First-principles data

Na8Sb2Se (space group Immm) by HSE => calculated least direct gap 0.98 eV, calculated band gap with spin-orbit coupling 0.86 eV, calculated least direct gap with spin-orbit coupling 0.87 eV
CaV4O6 (space group C2/c) by r2SCAN+U => calculated least direct gap 0.56 eV
ordered Hf0.75Ti0.25O2 (space group I-42m) by GW (G0W0 from r2SCAN) => calculated least direct gap 5.80 eV, quasiparticle weight at valence top 0.77, quasiparticle weight at conduction bottom 0.75, calculated band gap with spin-orbit coupling 5.64 eV, calculated least direct gap with spin-orbit coupling 5.79 eV
Cs2BeO2 (space group P21/c) by r²SCAN => calculated least direct gap 3.38 eV
CsCaRhF6 (space group Imma) by HSE => calculated least direct gap 3.41 eV, calculated band gap with spin-orbit coupling 3.32 eV
SrMgSnSe4 (space group Fdd2), after r2SCAN+rVV10 structural relaxation by PBE0 => calculated least direct gap 3.51 eV
double perovskite Cs2NaScBr6 by HSE => calculated least direct gap 4.54 eV, calculated band gap with spin-orbit coupling 4.44 eV
Sr2GaSbS5 (space group Cmc2_1) by HSE => calculated least direct gap 2.36 eV, calculated band gap with spin-orbit coupling 2.04 eV, calculated least direct gap with spin-orbit coupling 2.32 eV
BaCaSiS4 (space group P2_1/m) by HSE => calculated least direct gap 3.83 eV, calculated band gap with spin-orbit coupling 3.62 eV
CuCrP2Se6 (space group C2) by HSE => calculated least direct gap 1.58 eV
YPoBr (space group Pmmn) by HSE => calculated least direct gap 1.72 eV, calculated band gap with spin-orbit coupling 0.99 eV, calculated least direct gap with spin-orbit coupling 1.24 eV
C17H18O3 (space group P-1) by r2SCAN+rVV10 => calculated least direct gap 2.71 eV
Ca5Pb2SnBr16 (space group Cm) by HSEsol => calculated least direct gap 3.77 eV, density 3.94 g/cm³, energy above competing phases 12 meV/atom
Na2CuV2O8 (space group P21) by r2SCAN+U => calculated least direct gap 1.35 eV
Ba3SnS4 (space group Pm-3m) by HSE => calculated least direct gap 1.40 eV, calculated band gap with spin-orbit coupling 1.07 eV, calculated least direct gap with spin-orbit coupling 1.07 eV
As2Te2S (space group R-3m) by r2SCAN+D4 => calculated least direct gap 0.86 eV
TlHgO(PO4) (space group C2/c) by HSE => calculated least direct gap 2.48 eV, calculated band gap with spin-orbit coupling 2.17 eV, calculated least direct gap with spin-orbit coupling 2.46 eV
Rb3PO3S (space group R3c) by r²SCAN => calculated least direct gap 3.97 eV
BiPS4 (space group Ibca) by r2SCAN+rVV10 => calculated least direct gap 1.78 eV, calculated band gap with spin-orbit coupling 1.40 eV
CuBTe2 (space group I-42d) by r²SCAN => calculated least direct gap 1.42 eV
ordered K0.2Na0.8Br (space group C2/m) by r2SCAN+rVV10 => calculated least direct gap 4.92 eV
Ce2GeAt2 (space group P-3m1) by HSE => calculated least direct gap 0.73 eV
KLaFe(CN)6 (space group P-31c) by HSE => calculated least direct gap 5.20 eV, calculated band gap with spin-orbit coupling 5.10 eV
RbTlB2Cl8 (space group P-3) by HSE => calculated least direct gap 6.43 eV, calculated band gap with spin-orbit coupling 5.73 eV, calculated least direct gap with spin-orbit coupling 5.81 eV
Y2S3 (space group C2/m) by HSE => calculated least direct gap 1.43 eV; vs measured: Y2S3 (monoclinic, P21/m): band gap = 2.58 eV
CoUSe3 (space group Pnma) by HSE => calculated least direct gap 0.14 eV
CuHg2InSe4 (space group Cm) by HSE => calculated least direct gap 0.24 eV, calculated band gap with spin-orbit coupling 0.19 eV, calculated least direct gap with spin-orbit coupling 0.19 eV
BaBe2As2 (space group P-3m1) by r²SCAN => calculated least direct gap 0.82 eV
C14H14O2 (space group P-1) by HSE => calculated least direct gap 4.81 eV, calculated band gap with spin-orbit coupling 4.81 eV
InGeO3 (space group P-31m) by r²SCAN => calculated least direct gap 2.22 eV
LiAgAl2S4 (space group I-4) by r2SCANh => calculated least direct gap 4.23 eV, calculated band gap with spin-orbit coupling 3.95 eV, density 3.01 g/cm³, energy above competing phases 0 meV/atom
Ag2In2TeSe3 (space group C2) by HSE06+D3 => calculated least direct gap 1.01 eV, calculated band gap with spin-orbit coupling 0.91 eV, density 5.96 g/cm³, energy above competing phases 16 meV/atom